Simulation summary

DyK₂SbTe₄ [P2/m, monoclinic]
functional: r2SCAN+rVV10
enthalpy of formation: -1.13 eV per atom